According to r²SCAN+U, monoclinic Ge2V2O7 [C2/c, #15] has a Ge–O nearest-neighbor distance of 1.72 Å and a V–O nearest-neighbor distance of 1.86 Å.

At the HSE06 level, orthorhombic aluminum titanate [Cmc21, #36] shows an optical permittivity ε_opt of 3.61, an index of refraction (n) of 1.90, a double refraction of 0.061, a normal-incidence reflectivity from ε_∞ of 0.096 and a clamped-ion polarisability of 9.06 Å³ per formula unit. Experiment gives Al2TiO5 (Cmcm) a refractive index of 2.06 (at 589 nm, greatest principal value).

According to r²SCAN+DMFT at 600 K with a fixed double counting, paramagnetic, rhombohedral vanadium molybdenum manganese boride (VMo2MnB8) [R3m, #160] (double counting: fixed, bands: r2scan, kelvin: 600) has a paramagnetic DMFT band gap of 0.0 eV, a largest long-lived local moment of the paramagnet along a single axis from dynamical mean-field theory of 1.42 Bohr magnetons and a maximum instantaneous local moment along a single axis (DMFT) of 2.26 Bohr magnetons.

According to r2SCAN, the (100) surface of tetragonal calcium nickel germanide (CaNiGe) [P4/nmm, #129] (terminated by CaNiGe over CaNiGe) has an E_surf of 0.96 J/m^2.

At the r2SCAN level, tetragonal silver beryllium tin selenide (Ag2BeSnSe4) [I-42m, #121] shows a r2SCAN Boltzmann-transport lattice thermal conductivity κ_l along the best-conducting direction at 300 K of 1.18 W/m·K.

At the r2SCAN level, rhombohedral RbTe3O6F [R-3, #148] shows a volume of 17.4 Å3/atom.

At the r²SCAN+U level, orthorhombic silver cadmium cobalt fluoride (AgCd2CoF8) [Cmmm, #65] shows a magnitude of e²qQ/h at the Co site of 115 MHz and a highest NQR transition frequency for Co of 22.3 MHz.

According to r2SCAN, orthorhombic DyCd3 intermetallic [Cmcm, #63] has an unscreened free-electron (Drude) plasma energy of 4.69 eV, a smallest eigenvalue of the unscreened plasma frequency tensor of 3.98 eV, a lowest-energy plasmon of 10.56 eV, a plasmonic quality factor −ε_1/ε_2 at 633 nm of 0.52, a solar absorptance of an opaque sample of 36 % and a fraction of daylight transmitted by a 10-nm-thick film of 30 %.

At the r2SCAN level, monoclinic calcium lutetium ruthenium oxide (Ca2LuRuO6) [P21/c, #14] shows an electric field gradient (EFG) V_zz at calcium nuclei of -2.45 ×10²¹ V/m², a Ca quadrupolar asymmetry parameter η_Q of 0.40, a magnitude of e²qQ/h at the Ca site of 2.42 MHz, a highest NQR transition frequency for Ca of 0.510 MHz, an electric field gradient (EFG) V_zz at lutetium nuclei of -3.99 ×10²¹ V/m² and a Lu quadrupolar asymmetry parameter η_Q of 0.96.

According to PBEsol + spin-orbit coupling, tetragonal Ir2HfAl intermetallic [I4/mmm, #139] has an electrical resistivity along the a axis at 300 K of 110 μΩ cm and a ρ_c(300 K) of 4.4 μΩ cm.

According to r²SCAN+rVV10 with HSE06 band edges, AlAs(110) (F-43m) on an InI(010) (Cmcm) substrate has a band offset VBM(AlAs) − VBM(InI) of -0.243 eV and a band offset CBM(AlAs) − CBM(InI) of 0.321 eV.

At the HSE06 level, orthorhombic FeCo4Pt3 intermetallic [Immm, #71] shows a computed band-gap energy of 0.00 eV.